PON (Cc) / r2SCAN / bulk modulus 58 GPa [observed: PON (cristobalite-type, I-42d): bulk modulus = 59.8 GPa (single crystal, 298 K, fourth-order Birch-Murnaghan fit to 55 GPa, single-crystal X-ray diffraction)]
Co2Ni2Pt3 (I4mm, No. 107) / EAM (force field) / bulk modulus 190 GPa
Pt4Sb4Sc3Y (P-43m, No. 215) / PET-OMAD-S (machine-learned potential) / bulk modulus 118 GPa
Ge3La4Si (Pmm2, No. 25) / r2SCAN / bulk modulus 68 GPa
Pa3RuSn3Tc2 (P-62m, No. 189) / r2SCAN / bulk modulus 153 GPa
As4CuZr2 (P-4m2, No. 115) / r2SCAN / bulk modulus 114 GPa
Fe3Si (P63/mmc) / r2SCAN / bulk modulus 168 GPa
BeCu2GeS4 (I-4, No. 82) / PET-OMat-S (machine-learned potential) / bulk modulus 81 GPa
O12Rh2W3 (Pbcn, No. 60) / r²SCAN+U / bulk modulus 43 GPa
InMnPd6 (Cmcm, No. 63) / MACE-MPA-0 (machine-learned potential) / bulk modulus 136 GPa
Sr3B6O11(OH)2 (P-1) / r2SCAN / bulk modulus 90 GPa
GeNaO5Sb (C2/c, No. 15) / r²SCAN+rVV10 / bulk modulus 107 GPa
Sc4PtNi2Sn (R-3m), on the lattice of Sc4PtNi2Ga / PBEsol / bulk modulus 141 GPa
Sc3Mg2Cu2 (Cmmm) / r2SCAN / bulk modulus 61 GPa
As2BaSr2 (P-3m1, No. 164) / MACE-MPA-0 (machine-learned potential) / bulk modulus 32 GPa
Ti4GaN2 (Cmcm) / r2SCAN / bulk modulus 195 GPa